compound, space group, system, method, remark, (+/0) CTL above the VBM [eV]
TlAlSiO₄, "Pnma, #62", point defect Ti_Al, DD-RSH-CAM, further charges may be stable, 4.57